{"compound": "Au4Cu3", "space_group": "I4/mmm, #139", "method": "r²SCAN", "remark": "without LO-TO splitting", "highest-frequency Γ mode without LO–TO splitting [1/cm]": 209}
{"compound": "Ca9Sn3O2", "space_group": "P-3m1, #164", "method": "AMSET without the carriers' screening of phonons (r2SCAN's bands fitted to HSE06's, with spin-orbit coupling)", "electron mobility at 600 K (AMSET) [cm² V⁻¹ s⁻¹]": 162, "n-type PF_max at 600 K calculated with AMSET [μW/(cm K²)]": 17.2, "Seebeck coefficient calculated with AMSET at 600 K and an electron concentration of 10¹⁹ cm⁻³ [uV/K]": -250, "zT_max (n-type, 600 K, assumed κ_lat)": 0.69, "electron drift mobility along the second-best axis at T = 600 K from AMSET [cm² V⁻¹ s⁻¹]": 165, "Fröhlich scattering rate for electrons in the pristine material at 600 K [per ps]": 57.3}
{"compound": "Cu2SiSe3", "space_group": "Cc, #9", "method": "HSE06", "computed bandgap [eV]": 1.4}
{"compound": "SrSbF", "space_group": "P21/m, #11", "method": "r2SCAN+rVV10", "σ_abs/V for a small spherical nanoparticle in water at λ = 400–700 nm [μm²/μm³]": 31, "σ_abs/V for a small spherical nanoparticle in water at λ = 700–1350 nm [μm²/μm³]": 1.8}
{"compound": "2H-WTe2", "method": "r2SCAN+rVV10 and r2SCAN", "Fröhlich coupling constant α for electrons": 0.046, "electron polaron binding energy [meV]": 1.2, "polaronic electron mass [m₀]": 0.44, "effective longitudinal optical phonon frequency [meV]": 26}
{"compound": "Sr3GeP4", "space_group": "Pnma, #62", "method": "r2SCAN+rVV10", "electric field gradient Vzz at Ge [×10²¹ V/m²]": -7.26, "Ge quadrupolar asymmetry parameter ηQ": 0.88, "abs(CQ) for Ge [MHz]": 34.4, "highest pure quadrupole resonance frequency of germanium [MHz]": 5.36}
{"compound": "Cs3SrAs2O6", "space_group": "P-3m1", "method": "HSE06", "computed bandgap [eV]": 0.0}
{"compound": "ordered In1.5Ga0.5O3", "space_group": "Cmc21, #36", "system": "holes", "method": "HSE06 + SOC", "S (300 K, doping 1e+18 cm⁻³) [uV/K]": 684, "S (300 K, doping 1e+19 cm⁻³) [uV/K]": 485, "S (300 K, doping 1e+20 cm⁻³) [uV/K]": 288, "S (300 K, doping 1e+21 cm⁻³) [uV/K]": 92}
{"compound": "Y6Hf5N9", "space_group": "R-3m", "method": "r²SCAN", "K0 [GPa]": 186}
{"compound": "CdY2Ag", "space_group": "P4/mmm, #123", "method": "HISS", "lowest optical phonon frequency at Γ (imaginary shown as negative) [1/cm]": 71.65}
{"compound": "V3WRu2", "space_group": "Cmmm, #65", "method": "r²SCAN", "electric field gradient Vzz at W [×10²¹ V/m²]": 5.49, "W quadrupolar asymmetry parameter ηQ": 0.03}
{"compound": "Sc4Ir7Ge6", "space_group": "Im-3m, #229", "method": "r²SCAN", "dω/dP of the highest-frequency phonon [cm-1/GPa]": 2.5, "Grueneisen coefficient of the highest-lying vibrational mode": 1.80, "lowest Grüneisen parameter among modes from 50 cm-1 upward": 1.5, "K [GPa]": 193}
{"compound": "Sc8CoSn2", "space_group": "Immm, #71", "method": "r²SCAN", "N_3d(EF) of Sc in states/(eV·Sc atom)": 0.98, "N_3d(EF) of Co in states/(eV·Co atom)": 0.44, "N_5s(EF) of Sn in states/(eV·Sn atom)": 0.009, "N_5p(EF) of Sn in states/(eV·Sn atom)": 0.14}
{"compound": "Na2SrIrO4", "space_group": "I-4m2, #119", "method": "r²SCAN", "electric field gradient Vzz at Sr [×10²¹ V/m²]": -1.69, "Sr quadrupolar asymmetry parameter ηQ": 0.03, "abs(CQ) for Sr [MHz]": 12.5, "highest pure quadrupole resonance frequency of strontium [MHz]": 2.08, "electric field gradient Vzz at O [×10²¹ V/m²]": -5.99}
{"compound": "LiCuMnCl6", "space_group": "P42nm, #102", "method": "r2SCAN+U shifted to the HSE06 gap", "computed onset–gap separation (E_onset − E_gap) [eV]": 0.09, "photon energy at which the direct absorption coefficient reaches 10 μm⁻¹ [eV]": 2.24, "optical absorption coefficient for vertical transitions at a wavelength of 589 nm [per μm]": 0.00, "photovoltaic efficiency limit of a 0.5 μm film from direct optical transitions [%]": 16.8}
{"compound": "NaTlF2", "space_group": "P4/nmm", "method": "r2SCAN+rVV10", "in-plane (ab) hole effective mass [m₀]": 0.76}
{"compound": "monoclinic ZrSe3 (001)/monoclinic Al2O3 (100) heterojunction", "method": "r2SCAN+rVV10 with HSE06 band edges", "Ev(ZrSe3) - Ev(Al2O3) [eV]": 1.95, "Ec(ZrSe3) - Ec(Al2O3) [eV]": -3.74}
{"compound": "Rb3Ag2CrBr9", "space_group": "P-3m1, #164", "method": "HSE06", "computed energy gap for one spin direction [eV]": 1.60}
{"compound": "NaMoIn2F6", "space_group": "Fm-3m", "method": "MS1", "electron band mass [m₀]": 0.46}
{"compound": "Cr2Pd6Ni", "space_group": "Fmmm, #69", "method": "r²SCAN", "remark": "not the ground state", "density of states N(E) averaged over approximately EF ± 0.2 eV [states/eV per atom]": 1.046, "DOS spin polarization near EF [%]": 34.09, "highest spin moment of any atom [Bohr magnetons]": 3.091}
{"compound": "Sr2Ir2AlSi", "space_group": "P4mm, #99", "system": "-3% biaxial strain in the (001) plane", "method": "vdW-DF-cx", "remark": "doubtful: it relaxed to a cell whose proportions differ from the given one's by over 8%", "average volume per atom [Å³/atom]": 22}
{"compound": "YGe3", "space_group": "Cmcm, #63", "method": "r²SCAN", "orientation-averaged linear expansion coefficient α(300 K) [ppm/K]": 17.2, "electronic contribution to the thermal expansion coefficient [ppm/K]": 0.1, "Gruneisen constant at 300 K": 2.12, "thermal pressure coefficient at 300 K [MPa/K]": 4.1, "relative volume increase due to zero-point motion [% of volume]": 0.46, "equilibrium volume at 300 K [Å³/atom]": 21.01}
{"compound": "Ga4SnO7", "space_group": "Pmn21, #31", "method": "r²SCAN", "Fröhlich coupling constant α for electrons": 2.41, "electron polaron binding energy [meV]": 137, "polaronic electron mass [m₀]": 1.3, "Fröhlich coupling constant α for holes": 4.25, "Eb (hole polaron) [meV]": 251, "hole effective mass including the polaron correction [m₀]": 8.1}
{"compound": "C16H12O3", "space_group": "P-1", "method": "r2SCAN+rVV10", "C 2p electron count per atom (filled states)": 2.7, "centroid of the occupied C 2p PDOS (E_VBM = 0) [eV]": -4.97, "H 1s electron count per atom (filled states)": 0.7, "centroid of the occupied H 1s PDOS (E_VBM = 0) [eV]": -5.60, "O 2p electron count per atom (filled states)": 4.4, "centroid of the occupied O 2p PDOS (E_VBM = 0) [eV]": -4.23}